Compound; Space group; Method; Result
chalcopyrite CdSiAs2; I-42d; RPBE; "cell volume V 407.7 Å³; number of formula units Z 4; volume per atom 25.48 Å³"
RhTeCl; C2/m; r2SCAN+D4; "volume of the unit cell 281.9 Å³; number of atoms in the cell 12"
InGaSSe; No. 160; PET-OMat-S+D3(BJ) (machine-learned potential); "cell volume V (hexagonal axes) 606.0 Å³; number of formula units Z 6"
beta-CuCl; -; PET-MAD-S 1.6+D3(BJ) (machine-learned potential); cell volume V (Z = 2) 75.12 Å³
Sr2Ca6Si3Ge; No. 6; PET-OMat-S+D3(BJ) (machine-learned potential); "unit cell volume 334.6 Å³; number of formula units Z 1"
rock-salt YbSe; No. 225; PBEsol; "unit-cell volume (8 atoms) 188.0 Å³; volume per atom 23.50 Å³"
La4PdO8; Cmmm; r2SCAN+rVV10; "unit cell volume 368.1 Å³; number of formula units Z 2"
SrCaMgGa; No. 216; r2SCAN; "unit cell volume 472.3 Å³; number of atoms in the cell 16; volume per atom 29.52 Å³"
NiCoSn2; No. 191; PBEsol; "volume of the unit cell 199.2 Å³; number of formula units Z 3; volume per atom 16.60 Å³"
Ca3In2Si3O12; Ia-3d; HSE06; "unit cell volume 1880 Å³; number of formula units Z 8"
LiCa2Mg12Ni4AlO20; No. 12; r2SCAN+U+rVV10; "unit cell volume 761.6 Å³; number of atoms in the cell 80; volume per atom 9.520 Å³"
In5N3P2; No. 160; r2SCAN; "unit-cell volume (hexagonal axes, 30 atoms) 578.7 Å³; volume per atom 19.29 Å³"
ZnGe2O5; No. 2; MACE-MPA-0+D3(BJ) (machine-learned potential); "volume of the conventional unit cell 171.6 Å³; number of atoms in the cell 16"
NbTe2; Cm; rVV10; "volume of the unit cell (6 atoms) 168.4 Å³; volume per atom 28.07 Å³"
ZrTaC2; No. 129; PBEsol; "cell volume V 94.08 Å³; number of formula units Z 2; volume per atom 11.76 Å³"
MnIn2; No. 123; r2SCAN; unit-cell volume (3 atoms) 67.77 Å³
NbMoCu2Al4; P-4m2; r2SCAN+SOC; volume of the conventional unit cell (8 atoms) 116.7 Å³
GaAlAs2; P3m1; PET-OMAD-S+D3(BJ) (machine-learned potential); unit-cell volume (12 atoms) 265.4 Å³
Ti5Co2Pd13; C2/m; r2SCAN; "conventional cell volume 577.2 Å³; number of atoms in the cell 40; volume per atom 14.43 Å³"
Zr5TaAl3C3; Cm; r2SCAN+SOC; "conventional cell volume 401.5 Å³; number of formula units Z 2; volume per atom 16.73 Å³"
CaYSe4; No. 99; optB86b-vdW; "volume of the unit cell 138.6 Å³; number of atoms in the cell 6"
SiAs2O7; No. 176; PBEsol; volume of the unit cell (Z = 2) 260.1 Å³
zinc-blende CuO; -; MS-B86bl; unit-cell volume (Z = 4) 91.80 Å³
C6Cl6; P21/c; r2SCAN+D3(BJ); volume of the conventional unit cell (24 atoms) 453.2 Å³
Y3ZnAl2; No. 123; r2SCAN; "volume of the conventional unit cell 139.0 Å³; number of atoms in the cell 6"
Ag2SnS2Te; Imm2; PBEsol; "volume of the unit cell 313.9 Å³; number of atoms in the cell 12; volume per atom 26.16 Å³"
SmP3O9; No. 20; r2SCAN; "volume of the conventional unit cell 683.8 Å³; number of atoms in the cell 52"
La2Zn5Sn3; No. 115; HSE06; "conventional cell volume 231.0 Å³; number of atoms in the cell 10"
Ag2CuSn; No. 31; PBE; "volume of the conventional unit cell (Z = 2) 145.2 Å³; volume per atom 18.14 Å³"
BaCdCu2Zn; No. 22; PET-MAD-S 1.6 (machine-learned potential); "unit cell volume (20 atoms) 431.9 Å³; volume per atom 21.59 Å³"
Cu3Au-type Ag3Au; -; EAM (force field); "unit-cell volume (Z = 1) 67.25 Å³; volume per atom 16.81 Å³"
CaZrIn3Sn3; No. 99; SevenNet-0 (machine-learned potential); unit cell volume (Z = 1) 203.0 Å³